{"formula": "Cu5Sn7", "sg": "I4mm, No. 107", "xc": "r2SCAN meta-GGA", "net magnetic moment [μB per formula unit]": 0.00}
{"formula": "Ti3VN", "sg": "Pm-3m, No. 221", "xc": "r2SCAN meta-GGA", "net magnetic moment [μB per formula unit]": 0.00}
{"formula": "YCu5O4", "sg": "P2/c", "xc": "r2SCAN meta-GGA", "net magnetic moment [μB per formula unit]": 0.00}
{"formula": "CsCl-type TiCo", "xc": "EV93", "net magnetic moment [μB per formula unit]": 0.86}
{"formula": "Ta2MoTc", "sg": "Fm-3m, No. 225", "xc": "r2SCAN meta-GGA", "net magnetic moment [μB per formula unit]": 0.00}
{"formula": "half-Heusler MgPtSb", "sg": "F-43m, No. 216", "xc": "r2SCAN meta-GGA", "net magnetic moment [μB per formula unit]": 0.00}
{"formula": "Ba3MnO4(PO4)", "sg": "R3m", "xc": "HSE06 hybrid DFT", "net magnetic moment [μB per formula unit]": 0.00}
{"formula": "Li2CaIr2", "sg": "I4/mmm", "xc": "r2SCAN meta-GGA", "net magnetic moment [μB per formula unit]": 1.4}
{"formula": "YWB4", "sg": "P6/mmm", "xc": "r2SCAN meta-GGA", "net magnetic moment [μB per formula unit]": 0.00}
{"formula": "BaNi3Zn2Si3", "sg": "Cmcm, No. 63", "xc": "r2SCAN+rVV10", "net magnetic moment [μB per formula unit]": 0.00}
{"formula": "Nb2Co3Cu", "sg": "Ama2, No. 40", "xc": "r2SCAN meta-GGA", "remark": "another spin order may be lower", "net magnetic moment [μB per formula unit]": 6.01}
{"formula": "MnVSiO4", "sg": "Pnma, No. 62", "xc": "r2SCAN+U", "net magnetic moment [μB per formula unit]": 0.00}
{"formula": "HgBeTe2", "sg": "I-42d, No. 122", "xc": "r2SCAN meta-GGA", "net magnetic moment [μB per formula unit]": 0.00}
{"formula": "Zr3Ni", "sg": "Cmcm", "xc": "r2SCAN meta-GGA", "net magnetic moment [μB per formula unit]": 0.00}
{"formula": "AgSbSe", "sg": "Pnma, No. 62", "xc": "r2SCAN+rVV10", "net magnetic moment [μB per formula unit]": 0.00}
{"formula": "Sb2O3", "sg": "Pccn, No. 56", "xc": "r2SCANh", "net magnetic moment [μB per formula unit]": 0.00}